tetragonal Ba2HfO6Ta (P4/mmm, #123) | MACE-MPA-0 (machine-learned potential) | K0: 153 GPa
tetragonal beryllium acetylide (BeC2) (P4_2/mnm, #136) | r2SCAN+rVV10 | lowest zone-center optical phonon frequency (negative if imaginary): -443.7 cm^-1
orthorhombic Cl4O4ScV3 (Fmm2, #42) | HSE06+D3(BJ) | net spin moment: 0.5 μ_B/atom
tetragonal Mg2P4SiSn (I-4, #82), Al substituting for Mg, site 2a at 0 0 0 | r2SCAN with HSE06 band edges (remark: further charges may be stable) | number of singly occupied orbitals in the +1 charge state: 0.00 | number of singly occupied orbitals in the 0 charge state: 1